| Crystal | Symmetry | Method | Mean Y Bader volume [Å^3] | Mean C Bader volume [Å^3] | Mean Se Bader volume [Å^3] |
|---|---|---|---|---|---|
| Y4CSe | No. 10 | r2SCAN | 25.0 | 22.4 | 32.5 |